* orthorhombic palladium monosilicide, dilute B atom occupying a Si lattice site (BSi): r2SCAN meta-GGA (remark: with a chemical potential of 0.0 eV for the replaced atom) enthalpy of dissolution of the solute from its elemental form 1.63 eV